Simulation summary

Task: estimate the PBEsol on HSE06 bands result for electron transport in β-Ge$_3$N$_4$.
Answer: multivalley density of states effective mass (300 K) 0.27 m0, effective DOS at room temperature 0.35 ×10¹⁹ per cm³, modeled Seebeck coefficient at a carrier concentration of 1 × 10¹⁸ cm⁻³ and 300 K -280 uV/K, PF_max (model, 300 K) 7.0 μW/(cm K²), electronic contribution to the dielectric constant 4.50 and low-frequency dielectric constant ε(0) 9.2